crystal  space group  case  theory  electronic heat capacity coefficient [mJ/(mol K²)]
Ti2MoSn  Cmcm  -  PBEsol+DMFT  4.196
CoPtSn8  C222  -  PBEsol+DMFT  9.11
Fe2Co  P-6m2  -  PBEsol+DMFT  16.395
Co2Cu2Al  I4/mmm  (001) face, 14.2 Å slab  PBEsol+DMFT  29.850
ScNi2  Fd-3m  -  PBEsol+DMFT  4.917
Zr4Fe7Ge6  Im-3m  +1.5% biaxial strain in the (001) plane  PBEsol+DMFT  165.09
Zr6FeCd5  Immm  lattice parameters set to Zr6FeZn5 values  PBEsol+DMFT  12.29
Mo2CrPdN  P4/mmm  -  PBEsol+DMFT  16.550
LaNiSb  P6_3/mmc  -  PBEsol+DMFT  3.483
Ta2NbW3  Cmmm  (010) surface, 6.8 Å film  PBEsol+DMFT  13.140
Sc3RuAl3Sn2  P-62m  -  PBEsol+DMFT  7.839
VReSe3Te  Pm  -  PBEsol+DMFT  4.944
Hf2Co3Ge  P6_3/mmc  -  PBEsol+DMFT  13.086
MoCrIr6  P4/mmm  -  PBEsol+DMFT  44.008
YScCuNi  F-43m  -  PBEsol+DMFT  8.384
Mo2AsP  Pmm2  3 + 3 superlattice  PBEsol+DMFT  4.444